formula; space group; functional; result
BaY(PO₄)₂; C2/m, #12; HSE06; sizes of the largest moments within atomic spheres (O) 0.35 μB
elpasolite-type K2LiFeF6; Fm-3m; HSE06; sizes of the largest moments within atomic spheres (Fe) 4.12 μB
Co₅(TeO₃)₄Cl₂; C2/c, #15; HSE06; sizes of the largest moments within atomic spheres (Co) 2.60 μB
TlPdI₂Br₆; P1, #1; HSE06; "sizes of the largest moments within atomic spheres (Pd) 0.46 μB; sizes of the largest moments within atomic spheres (Br) 0.12 μB"
Tl3MnBr6; P-1; HSE06; sizes of the largest moments within atomic spheres (Mn) 4.47 μB
Ni₄Mo₄O₁₇(O₂); P1, #1; HSE06; "sizes of the largest moments within atomic spheres (Ni) 1.89 μB; sizes of the largest moments within atomic spheres (O) 1.39 μB"
U₂Cm₃O₁₀; Cm, #8; HSE06; "sizes of the largest moments within atomic spheres (Cm) 6.49 μB; sizes of the largest moments within atomic spheres (U) 0.87 μB"
Ce6N5; C2/m; HSE06; sizes of the largest moments within atomic spheres (Ce) 0.93 μB
NH4FePO4·H2O; Pc; HSE06; sizes of the largest moments within atomic spheres (Fe) 3.44 μB
KPdIrO6; P312; HSE06; "sizes of the largest moments within atomic spheres (Ir) 0.69 μB; sizes of the largest moments within atomic spheres (O) 0.26 μB"
Cu₂Mn₃O₈; C2/m, #12; HSE06; "sizes of the largest moments within atomic spheres (Mn) 2.62 μB; sizes of the largest moments within atomic spheres (Cu) 0.77 μB"
La₈CoMn₇O₂₄; Pm-3m, #221; HSE06; "sizes of the largest moments within atomic spheres (Mn) 3.48 μB; sizes of the largest moments within atomic spheres (Co) 0.53 μB"
AgPt(PO₄)₂; P-1, #2; HSE06; "sizes of the largest moments within atomic spheres (Ag) 0.33 μB; sizes of the largest moments within atomic spheres (O) 0.11 μB"
KCdCo₂Cl₈; P-1, #2; HSE06; "sizes of the largest moments within atomic spheres (Co) 2.72 μB; sizes of the largest moments within atomic spheres (Cl) 0.21 μB"
CaYV₂O₆; P2₁, #4; HSE06; sizes of the largest moments within atomic spheres (V) 1.44 μB
Cs₂KMoBr₆; Fm-3m, #225; HSE06; sizes of the largest moments within atomic spheres (Mo) 2.24 μB